DFT results

| Compound | Symmetry | Case | Functional | Remark | Result |
|---|---|---|---|---|---|
| TmCsS₂ | No. 166 | - | r2SCAN+rVV10 shifted to the HSE06 gap | - | refractive index in the long-wavelength limit 2.17; ε∞ 4.72; 589 nm refractive index 2.26; optical anisotropy Δn in the long-wavelength limit 0.045; optical birefringence at 589 nm 0.055; Abbe number 17 |
| In5As4Sb | I-4 | - | r2SCAN | - | minimum optical phonon frequency ω_min at the Γ point (imaginary modes negative) 56.65 cm⁻¹ |
| Zr₄C₃ | No. 166 | - | r2SCAN | - | theoretical density 6.354 g/cm3; mean NN distance 2.290 Å; cell length a 3.343 Å; unit-cell parameter c 32.47 Å; average distance from the Zr site to its first coordination shell 2.339 Å |
| AlLaSi | No. 187 | - | HISS | - | mean density of states in a window of roughly ±0.2 eV centred on EF 0.170 states/eV per atom |
| a-Hf₀.₇Be₀.₃O₁.₇/4H-SiC | - | - | r2SCAN | a learned potential made the glass | mass density of the insulator 7.975 g/cm3; optical permittivity of the dielectric 3.894 |
| amorphous O-Hf-Si (16.7 at.% Hf and 16.7 at.% Si, balance O) | - | Sc incorporated on the Hf site | HSE06 | this method missed its lab check; a learned potential made the glass | spread (1σ) across sites of the vertical defect level above Ev for charge 0 to -1 0.38 eV |
| BaAsS3 | P21/c | at 600 K | r2SCAN+rVV10 | - | intragranular κ_lat along the a axis (grain size 100 nm) 0.51 W/(m K); lattice thermal conductivity κL of an individual 100 nm crystallite along the b axis 0.52 W/(m K); single-grain lattice thermal conductivity κl (c axis, 100 nm grain) 0.72 W/(m K) |
| SmAsS | Pnma | - | r2SCAN | - | L* 72; colour parameter a* 0.00; b* (CIELAB color) 9; chroma in the CIE L*a*b* colour space 9 |
| Sc₂YP₃ | No. 164 | - | r2SCAN | - | interband imaginary permittivity ε″ at 3 eV 11; interband imaginary permittivity ε″ at 5 eV 8.8 |
| HfTi2MnCo8 | R3m | - | r2SCAN+DMFT at 600 K with a fixed double counting, paramagnetic | - | Eg (DMFT, paramagnetic) 0.0 eV; largest DMFT instantaneous local moment m_inst along the spin quantisation axis 3.67 μ_B; long-lived local magnetic moment (DMFT) 3.50 μ_B |
| La₂SeF₄ | No. 166 | - | r2SCAN | - | modulus of rigidity (G) 44.4 GPa; elastic modulus 116 GPa; negative ratio of transverse to axial strain 0.31; theoretical density 6.10 g/cm3; bulk modulus −V(∂P/∂V) 97.9 GPa; AU 0.55 |
| ZrMnSr₂O₆ | No. 225 | - | r2SCAN+U shifted to the HSE06 gap | - | refractive index in the long-wavelength limit 2.17; ε∞ 4.73; 589 nm refractive index 2.25; Abbe number 20; direct-transition absorption onset at α = 1 × 10⁴ cm⁻¹ 3.88 eV; calculated absorption onset energy minus bandgap 0.51 eV |